Ru₂RhPt [Pmma, no. 51]
functional: DFT-r2SCAN
Fermi-level DOS including spin-orbit effects: 1.05 per eV per atom
cohesive energy E_c including the spin-orbit interaction: 5.67 eV per atom

Mg₅WIr₆ [Immm, no. 71]
functional: DFT-r2SCAN
Fermi-level DOS including spin-orbit effects: 0.31 per eV per atom
cohesive energy E_c including the spin-orbit interaction: 4.94 eV per atom

Ta₆FeRu₅ [Immm, no. 71]
functional: DFT-r2SCAN
Fermi-level DOS including spin-orbit effects: 0.74 per eV per atom
cohesive energy E_c including the spin-orbit interaction: 7.02 eV per atom

Ca₃Ag₂Sn₄ [C2/m, no. 12]
functional: DFT-r2SCAN
Fermi-level DOS including spin-orbit effects: 0.37 per eV per atom

BaCaAu₂Ge₂ [P-3m1, no. 164]
functional: DFT-r2SCAN
Fermi-level DOS including spin-orbit effects: 0.41 per eV per atom

BaPtSi₃ [I4mm, no. 107]
functional: DFT-r2SCAN
Fermi-level DOS including spin-orbit effects: 0.32 per eV per atom

IrInSb [F-43m]
functional: DFT-r2SCAN
Fermi-level DOS including spin-orbit effects: 0.45 per eV per atom

BaAu₃Ge [P4/nmm, no. 129]
functional: DFT-r2SCAN
Fermi-level DOS including spin-orbit effects: 0.48 per eV per atom

Gd₂ZnSb₄ [P-4m2, no. 115]
functional: r2SCAN+rVV10
Fermi-level DOS including spin-orbit effects: 0.31 per eV per atom

Pd₅Sb₂Te₂ [C2/m, no. 12]
functional: DFT-r2SCAN
Fermi-level DOS including spin-orbit effects: 0.42 per eV per atom

rock-salt AmSe
functional: r2SCAN+rVV10
Fermi-level DOS including spin-orbit effects: 0.38 per eV per atom

Nb₃Ru₃Ir₂ [Pmmm, no. 47]
functional: DFT-r2SCAN
Fermi-level DOS including spin-orbit effects: 0.60 per eV per atom
cohesive energy E_c including the spin-orbit interaction: 6.67 eV per atom

HfZr₂ [Cmcm, no. 63]
functional: DFT-r2SCAN
Fermi-level DOS including spin-orbit effects: 0.75 per eV per atom
cohesive energy E_c including the spin-orbit interaction: 5.72 eV per atom

Ba₈ZnSn₂ [C2/m, no. 12]
functional: DFT-r2SCAN
Fermi-level DOS including spin-orbit effects: 0.37 per eV per atom

Y₂Pt₄AgGa₃ [P-4m2, no. 115]
functional: DFT-r2SCAN
Fermi-level DOS including spin-orbit effects: 0.44 per eV per atom

NiMn₂Te₃ [P2₁/m, no. 11]
functional: r2SCAN+rVV10
Fermi-level DOS including spin-orbit effects: 0.38 per eV per atom

Hf4C3N [R-3m]
functional: DFT-r2SCAN
Fermi-level DOS including spin-orbit effects: 0.14 per eV per atom
cohesive energy E_c including the spin-orbit interaction: 7.80 eV per atom

Ti₂Ir₅Pt [Pbam, no. 55]
functional: DFT-r2SCAN
Fermi-level DOS including spin-orbit effects: 0.52 per eV per atom
cohesive energy E_c including the spin-orbit interaction: 6.61 eV per atom

Bi₃Ni₁₈AsS₁₆ [I4/mmm, no. 139]
functional: DFT-r2SCAN
Fermi-level DOS including spin-orbit effects: 0.27 per eV per atom

ScTa5C4 [C2/m]
functional: DFT-r2SCAN
Fermi-level DOS including spin-orbit effects: 0.32 per eV per atom
cohesive energy E_c including the spin-orbit interaction: 7.86 eV per atom

La2MgIr3Ga4 [P-4m2]
functional: DFT-r2SCAN
Fermi-level DOS including spin-orbit effects: 0.68 per eV per atom

V₆CoIr [Pm-3, no. 200]
functional: DFT-r2SCAN
Fermi-level DOS including spin-orbit effects: 0.57 per eV per atom
cohesive energy E_c including the spin-orbit interaction: 5.20 eV per atom

TaFe [Pm-3m]
functional: DFT-r2SCAN
Fermi-level DOS including spin-orbit effects: 0.59 per eV per atom
cohesive energy E_c including the spin-orbit interaction: 6.12 eV per atom

ScHfNiRh [F-43m, no. 216]
functional: DFT-r2SCAN
Fermi-level DOS including spin-orbit effects: 0.72 per eV per atom
cohesive energy E_c including the spin-orbit interaction: 5.66 eV per atom

Co₂AuAl₃ [P4/mmm, no. 123]
functional: DFT-r2SCAN
Fermi-level DOS including spin-orbit effects: 0.24 per eV per atom

YPt₃As [I4mm, no. 107]
functional: DFT-r2SCAN
Fermi-level DOS including spin-orbit effects: 0.39 per eV per atom

Ca₂Ir₂Al [C2/c, no. 15]
functional: DFT-r2SCAN
Fermi-level DOS including spin-orbit effects: 0.61 per eV per atom
cohesive energy E_c including the spin-orbit interaction: 4.76 eV per atom

LaRhCuSn₂ [P2₁/m, no. 11]
functional: DFT-r2SCAN
Fermi-level DOS including spin-orbit effects: 0.49 per eV per atom

MnP-type iridium monosilicide
functional: DFT-r2SCAN
Fermi-level DOS including spin-orbit effects: 0.36 per eV per atom
cohesive energy E_c including the spin-orbit interaction: 6.22 eV per atom

NiPdPtAu [P4mm, no. 99]
functional: DFT-r2SCAN
Fermi-level DOS including spin-orbit effects: 0.69 per eV per atom

Y₅AlTe₄ [I4/m, no. 87]
functional: r2SCAN+rVV10
Fermi-level DOS including spin-orbit effects: 0.36 per eV per atom

Ca₃Ni₆Sn₅ [Immm, no. 71]
functional: DFT-r2SCAN
Fermi-level DOS including spin-orbit effects: 0.61 per eV per atom